Calculations on Pb2Sn2HgTe5 (Cm) with r²SCANh yield a unit cell volume (20 atoms) of 674.9 Å³.
With r²SCAN, we obtain for potassium aluminum sulfate (P-3, #147) a unit cell volume of 154.2 Å³, a number of atoms in the cell of 12 and a volume per atom of 12.85 Å³.
Calculations on Al2BP3 (Imm2, #44) with PET-OMAD-S (machine-learned potential) yield a unit cell volume of 205.6 Å³ and a number of formula units Z of 2.
With r²SCAN, we obtain for scandium disilicide (I4_1/amd, #141) a unit cell volume of 405.1 Å³ and a number of formula units Z of 8.
Calculations on La2SiH2 (P-3m1, #164) with r²SCAN yield a unit cell volume (5 atoms) of 111.1 Å³.
With r²SCAN+rVV10, we obtain for Cu2O (Pn-3m) a unit cell volume of 75.78 Å³, a number of formula units Z of 2 and a volume per atom of 12.63 Å³.
With PET-OMAD-S (machine-learned potential), we obtain for K3TaSe3S (Cm, #8) a unit cell volume (16 atoms) of 507.7 Å³ and a volume per atom of 31.73 Å³.
Calculations on Fe2ScOsO8 (Cmmm, #65) with r²SCAN+U yield a unit cell volume of 263.0 Å³ and a number of atoms in the cell of 24.
With MACE-MPA-0 (machine-learned potential), we obtain for NaBiZr2O6 (P4mm, #99) a unit cell volume (Z = 1) of 150.8 Å³ and a volume per atom of 15.08 Å³.
With PET-OMat-S (machine-learned potential), we obtain for ordered Sn0.5Ge0.5 (P6_3mc, #186) a unit cell volume of 120.3 Å³, a number of atoms in the cell of 4 and a volume per atom of 30.07 Å³.
Calculations on Zr2OsSi2 (P4/mbm) with r²SCAN yield a unit cell volume (10 atoms) of 166.6 Å³.
Calculations on Sc2ZrS4 (Cmmm, #65) with WC yield a unit cell volume of 267.8 Å³, a number of atoms in the cell of 14 and a volume per atom of 19.13 Å³.
Calculations on Heusler ZrAu2In (Fm-3m) with HISS yield a unit cell volume (Z = 4) of 307.5 Å³.
Calculations on Hg7S2Se5 (R3m, #160) with rev-vdW-DF2 yield a unit cell volume (hexagonal axes) of 1242 Å³, a number of formula units Z of 3 and a volume per atom of 29.57 Å³.
Calculations on RuOsP4 (P2/m, #10) with r²SCAN+rVV10 yield a unit cell volume of 87.60 Å³ and a number of formula units Z of 1.
With GGA-PBEsol, we obtain for Rb3ClI2 (Immm, #71) a unit cell volume (12 atoms) of 526.3 Å³.